- LaPtGeN (P4/nmm): r2SCAN unit cell volume 140.9 Å³, number of formula units Z 2
- Pd3Te2Se2 (Cm): PBEsol unit cell volume (Z = 2) 291.1 Å³
- PdSb4 (Ccce): rev-vdW-DF2 unit cell volume 504.4 Å³, number of formula units Z 4, volume per atom 25.22 Å³
- Sc2InN (P6_3/mmc): r2SCAN conventional cell volume 137.1 Å³, number of atoms in the cell 8
- GaP (gallium monophosphide): HSE06 conventional cell volume 163.4 Å³, number of formula units Z 4
- Na2MgF4 (Cmmm): r2SCAN volume of the unit cell (Z = 2) 187.3 Å³
- CdGaAsS (R3m): HISS unit cell volume (hexagonal axes) 283.1 Å³, number of atoms in the cell 12
- Ca2MgNP (P4/mmm): PET-OMAD-S (machine-learned potential) cell volume V 91.47 Å³, number of formula units Z 1
- Ta2Mn3Co (P6_3/mmc): r2SCAN cell volume V (12 atoms) 164.6 Å³
- rhombohedral trinickel carbide: MS0 unit cell volume (hexagonal axes, 24 atoms) 227.4 Å³
- Fe3Si (triiron silicide) (Fm-3m): HSE06+D3 unit cell volume 185.8 Å³, number of atoms in the cell 16
- Sn2(AsO4)(PO4)(OH)2·2H2O (P-1): r2SCAN volume of the conventional unit cell 496.3 Å³, number of atoms in the cell 44
- Ge2TeSe3 (C2): r2SCAN+rVV10 conventional cell volume 347.0 Å³, number of formula units Z 2
- La2SnCl2 (R-3m): PET-OMat-S+D3(BJ) (machine-learned potential) cell volume (hexagonal axes, Z = 3) 476.7 Å³, volume per atom 31.78 Å³
- SnSi2 (Imm2): BLYP cell volume V 324.6 Å³, number of atoms in the cell 12
- CsRbO (R3m): r2SCAN+rVV10 unit-cell volume (hexagonal axes) 264.8 Å³, number of formula units Z 3, volume per atom 29.42 Å³
- zinc-blende beryllium telluride: r2SCAN+D4 unit-cell volume 179.4 Å³, number of atoms in the cell 8
- Sr2YRuO6 (strontium yttrium ruthenate) (C2/m): WC unit-cell volume (Z = 2) 270.7 Å³
- Y(OH)3 (yttrium trihydroxide) (Pmn2_1): r2SCAN+rVV10 unit cell volume 128.1 Å³, number of formula units Z 2
- Si2GeO6 (C222): SevenNet-0 (machine-learned potential) cell volume V 268.1 Å³, number of formula units Z 2
- CdAs2 (I4122): LDA cell volume V (12 atoms) 284.0 Å³
- ScCuTe2 (P-42_1m): GAM conventional cell volume 217.0 Å³, number of formula units Z 2
- Na4C4PN3 (Fmm2): HSE06 conventional cell volume 886.0 Å³, number of formula units Z 4
- IrPt2Ag (Pmmm): PET-OMat-S (machine-learned potential) cell volume 62.98 Å³, number of formula units Z 1